Simulation summary

PdNa$_{3}$Br$_{6}$ (space group R$\bar{3}$, #148)
functional: r2SCAN+rVV10
calculated VBM-to-CBM gap of the insulating spin channel: 1.35 eV

Mn$_{2}$Fr$_{3}$O$_{8}$ (space group R$\bar{3}$m, #166)
functional: r2SCAN+U
calculated VBM-to-CBM gap of the insulating spin channel: 2.68 eV

GaIrTi$_{2}$ (space group F$\bar{4}$3m, #216)
functional: r2SCAN
calculated VBM-to-CBM gap of the insulating spin channel: 0.75 eV

Eu$_{6}$IO$_{12}$ (space group R$\bar{3}$, #148)
functional: r2SCAN
calculated VBM-to-CBM gap of the insulating spin channel: 2.94 eV